| Compound | Symmetry | Method | Result |
|---|---|---|---|
| BiAl2Sn3P2S12Br | P1 | r2SCAN+rVV10 | volume of the conventional unit cell (Z = 1) 562.4 Å³; volume per atom 26.78 Å³ |
| WHf4 | I4/m | GAM | volume of the conventional unit cell 211.5 Å³; number of formula units Z 2 |